Ba3Sr3P3ICl2 in Cm, -3.6% biaxial strain in the (001) plane / HSE06 hybrid DFT / longest distance from Cl to its first shell of neighbours: 3.520 Å / strain normal to the (001) plane: 2.957 %